{"formula": "Gd1 Na1 Sr2 Te4", "sg": "I4/mmm", "xc": "HSE", "unit cell volume [Å³]": 564.6, "number of atoms in the cell": 16, "volume per atom [Å³]": 35.29}